Computed values

ordered AlSb<sub>0.25</sub>As<sub>0.75</sub> (space group P-43m, no. 215) / ensemble Monte Carlo (on r²SCAN's valleys corrected by HSE06) / electron v<sub>d</sub> (100 kV/cm) 1.32 10⁷ cm/s
chalcopyrite SnBeAs<sub>2</sub> / ensemble Monte Carlo (on r²SCAN's valleys corrected by HSE06) (remark: with couplings borrowed from higher states) / electron v<sub>d</sub> (100 kV/cm) 0.76 10⁷ cm/s